When Yb(OH)2Cl (space group P2_1/m) (at T = 300 K) is calculated with r²SCAN+rVV10, the median phonon mean free path for heat conduction is 24 nm, the median vg (heat carriers) is 2.2 km s⁻¹ and the median relaxation time of heat-carrying phonons is 9.9 ps.

We ran r²SCAN on wurtz-kesterite Li2ZnGeSe4 (at T = 600 K) and found that its median phonon mean free path for heat conduction is 44 nm, its median vg (heat carriers) is 1.9 km s⁻¹ and its median relaxation time of heat-carrying phonons is 20 ps.